formula	space group	case	theory	remark	result
α-Al2O3	R-3c	Ti on Al's site, in the growth that favours it most	r2SCAN with HSE06 band edges	-	formation energy with Fermi level at valence band top (charge +1) -3.31 eV; formation energy with Fermi level at valence band top (charge -1) 7.55 eV; formation energy with Fermi level at valence band top (charge -2) 16.39 eV; formation energy with Fermi level at valence band top (charge -3) 24.64 eV
α-rhombohedral B	-	substitutional C, Wyck. 18h, x/a = 0.12, y/b = 0.88, z/c = 0.39, allowed chemical potentials that minimize the defect's E_f	r2SCAN with HSE06 band edges	further charges may be stable	formation energy with Fermi level at valence band top (charge +1) 1.18 eV; formation energy with Fermi level at valence band top (charge 0) 2.95 eV
Ca2AgHgF8	P-1	-	r2SCAN	-	nearest neighbours (Ag–F) 2.12 Å; nearest neighbours (Hg–F) 2.28 Å; nearest neighbours (Ca–F) 2.29 Å
zircon (ZrSiO4)	-	P–P defect pair (P_Si–P_Si)	HSE06	-	net spin moment (charge +2) 0 μB; net spin moment (charge 0) 0 μB; net spin moment (charge -2) 0 μB
Cd1 Cu2 S2 Se2 V1	#42	at the lattice parameters of Cu2CdSnS2Se2	r2SCAN	-	lowest optical phonon at the zone centre (negative if imaginary) 62.75 cm⁻¹
Co8 La1 Si5	#140	-	r2SCAN	-	electrons per atom (filled shells, La 5d) 2.5; band centre from the Fermi level (filled shells, La 5d) -3.17 eV; electrons per atom (filled shells, La 4f) 0.2; band centre from the Fermi level (filled shells, La 4f) -2.03 eV; electrons per atom (filled shells, Co 3d) 7.9; band centre from the Fermi level (filled shells, Co 3d) -2.41 eV
orthorhombic Bi2MoO6	-	CB electrons	r2SCAN + spin-orbit coupling	-	Seebeck coefficient at 600 K (doping 1e+18 per cm³) -691 μV/K; Seebeck coefficient at 600 K (doping 1e+19 per cm³) -493 μV/K; Seebeck coefficient at 600 K (doping 1e+20 per cm³) -298 μV/K; Seebeck coefficient at 600 K (doping 1e+21 per cm³) -117 μV/K
As1 Cu1 Ge1 S1	#160	-	r2SCAN	-	formation energy -0.28 eV/atom
Cu1 Ga1 O4 Pt1	#74	CB electrons	r2SCAN + spin-orbit coupling	The undoped crystal's own electrons and holes change the coefficient by 10 μV/K or more up to 10¹⁹ per cm³ at 600 K and up to 10²⁰ at 900 K, and the second set's often at heavier doping and lower temperature too. Those values hang on the gap, and on giving electrons and holes the same relaxation time. r2SCAN usually makes a gap too narrow. HSE06 gives these bands a gap of 1.43 eV	Seebeck coefficient at 900 K (doping 1e+18 per cm³) -307 μV/K; Seebeck coefficient at 900 K (doping 1e+19 per cm³) -314 μV/K; Seebeck coefficient at 900 K (doping 1e+20 per cm³) -281 μV/K; Seebeck coefficient at 900 K (doping 1e+21 per cm³) -155 μV/K
Cr1 In1 Pd6	#123	uniaxially strained by +1% along [100]	PBEsol	-	volume 14.9 Å³/atom
O9 Pb4 Ta2	#176	-	r2SCAN+rVV10	-	formation energy -2.11 eV/atom
Fd-3m ZnAl2S4(111) on P-3m1 HfS2(0001)	-	-	r2SCAN+rVV10	-	work of separation 0.53 J/m²; shortest distance across 2.58 Å; interface dipole 0.45 eV